compound  symmetry  functional  net magnetic moment [μB per formula unit]
Zn₂Eu₂SiGe  #187  PBEsol  13.99